At the r²SCAN + SOC level, orthorhombic RbAlSe2 (Fddd) shows a spin-splitting energy ΔE (VB) of 0.00 meV, a valence-band spin-splitting coefficient α of 0.00 eV Å, a spin-orbit-induced spin splitting in the conduction band of 0.00 meV and a conduction-band spin-splitting coefficient α of 0.00 eV Å.

At the r²SCAN + SOC level, orthorhombic Rb2NaAlSb2 (Ibam) shows a spin-splitting energy ΔE (VB) of 0.00 meV, a valence-band spin-splitting coefficient α of 0.00 eV Å, a spin-orbit-induced spin splitting in the conduction band of 0.00 meV and a conduction-band spin-splitting coefficient α of 0.00 eV Å.

At the r²SCAN + SOC level, orthorhombic silica (Imma) shows a spin-splitting energy ΔE (VB) of 0.00 meV, a valence-band spin-splitting coefficient α of 0.00 eV Å, a spin-orbit-induced spin splitting in the conduction band of 0.00 meV and a conduction-band spin-splitting coefficient α of 0.00 eV Å.

At the r²SCAN + SOC level, Be3Al2Si6O18 beryl shows a spin-splitting energy ΔE (VB) of 0.00 meV, a valence-band spin-splitting coefficient α of 0.00 eV Å, a spin-orbit-induced spin splitting in the conduction band of 0.00 meV and a conduction-band spin-splitting coefficient α of 0.00 eV Å.